First-principles data

Within r²SCAN+rVV10, monoclinic CsRb₂TlCl₄ in #10 is found to have a F_vib including zero-point energy at 50 K of 14 meV per atom, a F_vib including zero-point energy at 100 K of 4 meV per atom, a F_vib including zero-point energy at 200 K of -31 meV per atom, a F_vib including zero-point energy at 298 K of -78 meV per atom, a F_vib including zero-point energy at 600 K of -266 meV per atom and a F_vib including zero-point energy at 1000 K of -576 meV per atom.

Rh(SO4)F in P-1 was studied in r2SCAN, where its F_vib including zero-point energy at 50 K equals 91 meV per atom, its F_vib including zero-point energy at 100 K equals 90 meV per atom, its F_vib including zero-point energy at 200 K equals 83 meV per atom, its F_vib including zero-point energy at 298 K equals 70 meV per atom, its F_vib including zero-point energy at 600 K equals -2 meV per atom and its F_vib including zero-point energy at 1000 K equals -149 meV per atom.

Within r2SCAN, tetragonal K₂Na₄Be₂O₅ in #136 is found to have a F_vib including zero-point energy at 50 K of 64 meV per atom, a F_vib including zero-point energy at 100 K of 62 meV per atom, a F_vib including zero-point energy at 200 K of 51 meV per atom, a F_vib including zero-point energy at 298 K of 33 meV per atom, a F_vib including zero-point energy at 600 K of -61 meV per atom and a F_vib including zero-point energy at 1000 K of -241 meV per atom.

Within r2SCAN, orthorhombic AgMg₂F₅ in #63 is found to have a F_vib including zero-point energy at 50 K of 51 meV per atom, a F_vib including zero-point energy at 100 K of 49 meV per atom, a F_vib including zero-point energy at 200 K of 37 meV per atom, a F_vib including zero-point energy at 298 K of 16 meV per atom, a F_vib including zero-point energy at 600 K of -87 meV per atom and a F_vib including zero-point energy at 1000 K of -281 meV per atom.

α-MoO3 in Pnma was studied in r²SCAN+rVV10, where its F_vib including zero-point energy at 50 K equals 77 meV per atom, its F_vib including zero-point energy at 100 K equals 75 meV per atom, its F_vib including zero-point energy at 200 K equals 66 meV per atom, its F_vib including zero-point energy at 298 K equals 51 meV per atom, its F_vib including zero-point energy at 600 K equals -32 meV per atom and its F_vib including zero-point energy at 1000 K equals -195 meV per atom.

rhombohedral Sr₃AgPtO₆ in #167 was studied in r2SCAN, where its F_vib including zero-point energy at 50 K equals 49 meV per atom, its F_vib including zero-point energy at 100 K equals 46 meV per atom, its F_vib including zero-point energy at 200 K equals 32 meV per atom, its F_vib including zero-point energy at 298 K equals 9 meV per atom, its F_vib including zero-point energy at 600 K equals -100 meV per atom and its F_vib including zero-point energy at 1000 K equals -303 meV per atom.

Zn2MnS3 in Cc was studied in r2SCAN, where its F_vib including zero-point energy at 50 K equals 39 meV per atom, its F_vib including zero-point energy at 100 K equals 35 meV per atom, its F_vib including zero-point energy at 200 K equals 19 meV per atom, its F_vib including zero-point energy at 298 K equals -7 meV per atom, its F_vib including zero-point energy at 600 K equals -129 meV per atom and its F_vib including zero-point energy at 1000 K equals -349 meV per atom.

Within r2SCAN, Ti₂CdC MAX phase is found to have a F_vib including zero-point energy at 50 K of 56 meV per atom, a F_vib including zero-point energy at 100 K of 54 meV per atom, a F_vib including zero-point energy at 200 K of 42 meV per atom, a F_vib including zero-point energy at 298 K of 21 meV per atom, a F_vib including zero-point energy at 600 K of -80 meV per atom and a F_vib including zero-point energy at 1000 K of -271 meV per atom.

Within r2SCAN, cotunnite HfO2 in Pnma is found to have a F_vib including zero-point energy at 50 K of 70 meV per atom, a F_vib including zero-point energy at 100 K of 68 meV per atom, a F_vib including zero-point energy at 200 K of 60 meV per atom, a F_vib including zero-point energy at 298 K of 44 meV per atom, a F_vib including zero-point energy at 600 K of -39 meV per atom and a F_vib including zero-point energy at 1000 K of -204 meV per atom.

monoclinic InTeBr in #14 was studied in r²SCAN+rVV10, where its F_vib including zero-point energy at 50 K equals 17 meV per atom, its F_vib including zero-point energy at 100 K equals 8 meV per atom, its F_vib including zero-point energy at 200 K equals -25 meV per atom, its F_vib including zero-point energy at 298 K equals -69 meV per atom, its F_vib including zero-point energy at 600 K equals -249 meV per atom and its F_vib including zero-point energy at 1000 K equals -547 meV per atom.

Within r2SCAN, tetragonal Ca₅Ga₃ in #140 is found to have a F_vib including zero-point energy at 50 K of 23 meV per atom, a F_vib including zero-point energy at 100 K of 17 meV per atom, a F_vib including zero-point energy at 200 K of -7 meV per atom, a F_vib including zero-point energy at 298 K of -42 meV per atom, a F_vib including zero-point energy at 600 K of -196 meV per atom and a F_vib including zero-point energy at 1000 K of -459 meV per atom.